crystal & symmetry & system & method & formation energy from competing phases (GGA-PBE) [meV atom⁻¹] \\
\hline
UMnSbN & P4/nmm, tetragonal & compare: mixture & PBE against the same mixture & 66 \\
CaBeGe & P4/nmm, tetragonal & compare: mixture & PBE against the same mixture & 73 \\
LiAlC & Pnma, orthorhombic & compare: mixture & PBE against the same mixture & -11 \\